Computed values

| Crystal | Space group | Functional | Remark | Total magnetic moment per formula unit [μB] |
|---|---|---|---|---|
| FeCoNi10 | C2/m, No. 12 | SOGGA | another spin order may be lower | 10.85 |